Calculated properties

PET-OMat-S (machine-learned potential) predicts that monoclinic InAu$_2$Sb (P2$_1$/m, #11) has a unit cell volume of 181.2 Å³ and a number of formula units Z of 2.